First-principles data

Task: estimate the r2SCAN+rVV10 result for C12H18O5 (No. 7).
Answer: average electron effective mass 8.20 m₀

Q: What does PBEsol give for ordered Cu2ZnSiTe0.5Se3.5 (No. 1) (remark: doubtful: the gap is so narrow that the bands may be inverted)?
A: The average electron effective mass is 0.07 m₀.